Computed values

Compound & Space group & Method & Energy above hull [meV/atom] & Cohesive energy [eV/atom] & States at Fermi level [per eV per atom] & Unenhanced Sommerfeld coefficient [mJ/(mol K²)] & Density [g/cm³] \\
\hline
Mg3Rh4Si & I4/mmm & r2SCAN meta-GGA & 1 & 4.64 & 0.31 & 5.92 & 7.66 \\
Sc$_{2}$PdZn$_{16}$ & No. 160 & r2SCAN meta-GGA & 8 & 2.14 & 0.34 & 15.2 & 7.29 \\